{"compound": "B1 AlAs", "method": "r2SCAN", "cell volume V (8 atoms) [Å³]": 145.2}
{"compound": "CsGaSe2", "space_group": "C2/c", "method": "MACE-MPA-0 (machine-learned potential)", "cell volume V (16 atoms) [Å³]": 587.4}
{"compound": "LaRuSi₃", "space_group": "I4mm", "method": "HSE06", "cell volume V (10 atoms) [Å³]": 178.7}
{"compound": "Cs2SiAs2", "space_group": "Ibam", "method": "r2SCAN+rVV10", "cell volume V [Å³]": 699.0, "number of atoms in the cell": 20, "volume per atom [Å³]": 34.95}